Within DFT (r2SCAN), ordered Mg0.25Zn0.75Se [P-43m] is found to have a Fröhlich coupling constant for electrons of 0.467, an Eb of the large electron polaron of 15.2 meV, an electron large-polaron effective mass of 0.160 m_e, a Fröhlich coupling constant for holes of 1.07, a large hole polaron binding energy of 35.2 meV and a hole large-polaron effective mass of 1.023 m_e.